DFT results

## YFe4Si2 (yttrium iron silicide) [P42/mnm, tetragonal]
PBEsol+DMFT results
Sommerfeld coefficient γ: 57.246 mJ/(mol K²)